compound, space group, theory, remark, result
MgPdZn₂, "Pmmn, no. 59", r2SCAN meta-GGA, -, "ω_p 6.92 eV; rms electron group velocity at E_F 9.51 ×10⁵ m/s; figure of merit ρ_0λ 10.4 ×10⁻¹⁶ Ω m²; ω_p,min 5.88 eV; largest intraband plasma frequency 8.13 eV; ρλ product along the best axis 8.13 ×10⁻¹⁶ Ω m²"
La₃Y₃InGa₂Ge₃, "C2, no. 5", r2SCAN meta-GGA, without LO-TO splitting, maximum zone-center phonon frequency (no LO-TO splitting) 185 1/cm